Computed values

the study of a defect (r²SCAN, along one configuration coordinate) gives a Mo dopant on a Nb site (Mo_Nb) in calcium pyroniobate in P21 a full width at half-maximum (FWHM) of the defect-related PL band at 300 K of 0.66 eV and a Huang-Rhys factor of the defect of 11.1.
the study of a defect (r²SCAN+rVV10, along one configuration coordinate) predicts that Sn at a substitutional site (Sn_C) in rhombohedral C60 polymer (carbon) has a full width at half-maximum (FWHM) of the defect-related PL band at 300 K of 0.24 eV and a Huang-Rhys factor of the defect of 1.9.
the study of a defect (r²SCAN, along one configuration coordinate) gives a Mn dopant on a B site (Mn_B) in B9MgN in R-3m a full width at half-maximum (FWHM) of the defect-related PL band at 300 K of 0.39 eV and a Huang-Rhys factor of the defect of 4.4.
the study of a defect (r²SCAN+rVV10, along one configuration coordinate) gives a Ga dopant on a C site (Ga_C) in C5H7ON3S·3H2O in P-1 a full width at half-maximum (FWHM) of the defect-related PL band at 300 K of 0.76 eV and a Huang-Rhys factor of the defect of 5.5.
the study of a defect (r²SCAN, along one configuration coordinate) predicts that a Co dopant on a Ge site (Co_Ge) in alpha-germanium nitride has a full width at half-maximum (FWHM) of the defect-related PL band at 300 K of 0.45 eV and a Huang-Rhys factor of the defect of 4.7.
the study of a defect (r²SCAN, along one configuration coordinate) predicts that a Ta dopant on a Cu site (Ta_Cu) in Cu2GeS2Te in Imm2 has a full width at half-maximum (FWHM) of the defect-related PL band at 300 K of 0.21 eV and a Huang-Rhys factor of the defect of 6.6.
the study of a defect (r²SCAN+rVV10, along one configuration coordinate) gives an As dopant on a S site (As_S) in silver sulfide Ag2S3 in Fdd2 a full width at half-maximum (FWHM) of the defect-related PL band at 300 K of 0.22 eV and a Huang-Rhys factor of the defect of 6.1.
the study of a defect (r²SCAN+rVV10, along one configuration coordinate) gives a Sn dopant on a Te site (Sn_Te) in magnesium cadmium telluride MgCd3Te4 in Amm2 a full width at half-maximum (FWHM) of the defect-related PL band at 300 K of 0.30 eV and a Huang-Rhys factor of the defect of 26.4.
the study of a defect (r²SCAN, along one configuration coordinate) predicts that a P dopant on a F site (P_F) in pyrite-type magnesium fluoride has a full width at half-maximum (FWHM) of the defect-related PL band at 300 K of 1.09 eV and a Huang-Rhys factor of the defect of 104.2.